DFT (r2SCAN) gives K1 Nb1 S2 in P6₃/mmc, #194 an electric field gradient (EFG) Vzz at potassium nuclei of -5.03 ×10²¹ V/m², an EFG asymmetry parameter η at the K site of 0.00, a K NQCC (absolute value) of 7.33 MHz, a highest-frequency K NQR line of 3.67 MHz, an electric field gradient (EFG) Vzz at niobium nuclei of -4.08 ×10²¹ V/m² and an EFG asymmetry parameter η at the Nb site of 0.00. DFT (r2SCAN) predicts that Ga11 La1 Ni1 in C2/m, #12 has an electric field gradient (EFG) Vzz at lanthanum nuclei of 8.38 ×10²¹ V/m², an EFG asymmetry parameter η at the La site of 0.61, a La NQCC (absolute value) of 41.7 MHz, a highest-frequency La NQR line of 8.59 MHz, an electric field gradient (EFG) Vzz at nickel nuclei of -1.46 ×10²¹ V/m² and an EFG asymmetry parameter η at the Ni site of 0.51. DFT (r2SCAN) predicts that Sc2Pt2Al in C2/c has an electric field gradient (EFG) Vzz at scandium nuclei of 2.15 ×10²¹ V/m², an EFG asymmetry parameter η at the Sc site of 0.92, a Sc NQCC (absolute value) of 11.4 MHz, a highest-frequency Sc NQR line of 2.23 MHz, an electric field gradient (EFG) Vzz at aluminum nuclei of -2.26 ×10²¹ V/m² and an EFG asymmetry parameter η at the Al site of 0.36. DFT (r2SCAN) gives Cr1 Fe12 Ge3 in Pm3̄m, #221 an electric field gradient (EFG) Vzz at chromium nuclei of 0.00 ×10²¹ V/m², an electric field gradient (EFG) Vzz at germanium nuclei of -0.43 ×10²¹ V/m², an EFG asymmetry parameter η at the Ge site of 0.00, a Ge NQCC (absolute value) of 2.04 MHz and a highest-frequency Ge NQR line of 0.340 MHz. DFT (r2SCAN) gives Ba1 In2 O6 Sr2 in I4/mmm, #139 an electric field gradient (EFG) Vzz at barium nuclei of -16.0 ×10²¹ V/m², an EFG asymmetry parameter η at the Ba site of 0.00, a Ba NQCC (absolute value) of 91.5 MHz, a highest-frequency Ba NQR line of 45.7 MHz, an electric field gradient (EFG) Vzz at strontium nuclei of -9.16 ×10²¹ V/m² and an EFG asymmetry parameter η at the Sr site of 0.00. DFT (r2SCAN) predicts that Ga2 La3 Pt4 in C2/m, #12 has an electric field gradient (EFG) Vzz at gallium nuclei of 7.97 ×10²¹ V/m², an EFG asymmetry parameter η at the Ga site of 0.13, a Ga NQCC (absolute value) of 33.0 MHz and a highest-frequency Ga NQR line of 16.5 MHz. DFT (r2SCAN) gives Li2 Mo1 O6 Pa1 in P1̄, #2 an electric field gradient (EFG) Vzz at lithium nuclei of 0.162 ×10²¹ V/m², an EFG asymmetry parameter η at the Li site of 0.30, a Li NQCC (absolute value) of 0.157 MHz, a highest-frequency Li NQR line of 0.079 MHz, an electric field gradient (EFG) Vzz at molybdenum nuclei of 4.19 ×10²¹ V/m² and an EFG asymmetry parameter η at the Mo site of 0.46. DFT (r2SCAN) predicts that Fe4 Zn1 in I4/m, #87 has an electric field gradient (EFG) Vzz at iron nuclei of 3.79 ×10²¹ V/m², an EFG asymmetry parameter η at the Fe site of 0.45, an electric field gradient (EFG) Vzz at zinc nuclei of 1.36 ×10²¹ V/m², an EFG asymmetry parameter η at the Zn site of 0.00, a Zn NQCC (absolute value) of 4.02 MHz and a highest-frequency Zn NQR line of 1.21 MHz. DFT (r2SCAN) predicts that nickel digermanide in C2/m, #12 has an electric field gradient (EFG) Vzz at nickel nuclei of -1.02 ×10²¹ V/m², an EFG asymmetry parameter η at the Ni site of 0.17, a Ni NQCC (absolute value) of 3.98 MHz and a highest-frequency Ni NQR line of 2.00 MHz. DFT (r2SCAN) gives Y2Cu2Sn in Cmmm an electric field gradient (EFG) Vzz at tin nuclei of 15.3 ×10²¹ V/m² and an EFG asymmetry parameter η at the Sn site of 0.33. DFT (r2SCAN) gives Ag1 Ge4 La2 Pt1 in Amm2, #38 an electric field gradient (EFG) Vzz at silver nuclei of -3.74 ×10²¹ V/m² and an EFG asymmetry parameter η at the Ag site of 0.33. DFT (r2SCAN) gives EuAu2AlSi in P4/nmm an electric field gradient (EFG) Vzz at europium nuclei of 5.41 ×10²¹ V/m², an EFG asymmetry parameter η at the Eu site of 0.06, a Eu NQCC (absolute value) of 118 MHz, a highest-frequency Eu NQR line of 35.4 MHz, an electric field gradient (EFG) Vzz at aluminum nuclei of -0.41 ×10²¹ V/m² and an EFG asymmetry parameter η at the Al site of 0.04. DFT (r2SCAN) gives GdZnSbO in P4/nmm an electric field gradient (EFG) Vzz at gadolinium nuclei of 18.6 ×10²¹ V/m², an EFG asymmetry parameter η at the Gd site of 0.00, a Gd NQCC (absolute value) of 570 MHz, a highest-frequency Gd NQR line of 285 MHz, an electric field gradient (EFG) Vzz at zinc nuclei of -0.85 ×10²¹ V/m² and an EFG asymmetry parameter η at the Zn site of 0.00. r²SCAN+rVV10 gives As2 Fr2 In1 K1 in Ibam, #72 an electric field gradient (EFG) Vzz at indium nuclei of 0.59 ×10²¹ V/m², an EFG asymmetry parameter η at the In site of 0.09, an In NQCC (absolute value) of 11.0 MHz, a highest-frequency In NQR line of 1.83 MHz, an electric field gradient (EFG) Vzz at arsenic nuclei of -16.0 ×10²¹ V/m² and an EFG asymmetry parameter η at the As site of 0.07. r²SCAN+rVV10 gives Hg1 Lu1 Rb1 Te3 in Cmcm, #63 an electric field gradient (EFG) Vzz at rubidium nuclei of 0.82 ×10²¹ V/m², an EFG asymmetry parameter η at the Rb site of 0.47, a Rb NQCC (absolute value) of 2.64 MHz, a highest-frequency Rb NQR line of 1.37 MHz, an electric field gradient (EFG) Vzz at lutetium nuclei of 11.3 ×10²¹ V/m² and an EFG asymmetry parameter η at the Lu site of 0.23. DFT (r2SCAN) predicts that Co1 Pt3 V2 in Cmmm, #65 has an electric field gradient (EFG) Vzz at vanadium nuclei of -2.66 ×10²¹ V/m², an EFG asymmetry parameter η at the V site of 0.28, a V NQCC (absolute value) of 3.34 MHz and a highest-frequency V NQR line of 0.710 MHz.